Calculated properties

IrV$_{3}$Zr$_{2}$ (P6$_{3}$/mmc) by DFT (PBEsol) => cell volume V (Z = 2) 193.1 Å³
B11 AuTi (P4/nmm) by PET-OMAD-S (machine-learned potential) => cell volume V 65.57 Å³, number of formula units Z 2
Sn$_{2}$Mo$_{5}$V (P-4m2) by DFT (r2SCAN) => cell volume V (Z = 1) 130.4 Å³
ordered Hf$_{0.75}$Ti$_{0.25}$MoN (I4mm) by hybrid DFT (HSE06) => cell volume V 305.3 Å³, number of atoms in the cell 24
CsSrScBr6 (I-4) by r²SCAN+rVV10 => cell volume V (Z = 2) 676.4 Å³
BAl2N2As (P3m1) by HSE12s => cell volume V (Z = 2) 137.7 Å³
Tl3Y2Br9 (P-3m1) by r²SCAN+rVV10 => cell volume V 477.8 Å³, number of formula units Z 1
Nb$_{2}$IrAg$_{3}$S$_{6}$ (R-3m) by r²SCAN+rVV10 => cell volume V (hexagonal axes, 36 atoms) 688.3 Å³
TiNb5NiPt (Pmm2) by DFT (r2SCAN) => cell volume V 132.5 Å³, number of formula units Z 1
SrCd2GeSi (Fmm2, no. 42) by SOGGA => cell volume V (Z = 4) 445.2 Å³, volume per atom 22.26 Å³
MoCu$_{2}$O$_{4}$ (I4$_{1}$/amd) by r²SCANh => cell volume V (28 atoms) 409.6 Å³
Nb$_{3}$Ta$_{2}$HfN$_{6}$ (P-6m2) by OFR2 => cell volume V 128.2 Å³, number of atoms in the cell 12, volume per atom 10.68 Å³
CaCu(AsO4)(OH) (P212121) by DFT (r2SCAN) => cell volume V (Z = 4) 397.4 Å³
Zn2TeS (Pmc21) by Stillinger-Weber (force field) => cell volume V 193.3 Å³, number of formula units Z 2
InKCs$_{2}$Cl$_{6}$ (Fm-3m) by rev-vdW-DF2 => cell volume V (40 atoms) 1299 Å³
Sn$_{3}$S$_{4}$Se$_{2}$ (C2/m) by SevenNet-l3i5+D3(BJ) (machine-learned potential) => cell volume V (Z = 2) 428.8 Å³, volume per atom 23.82 Å³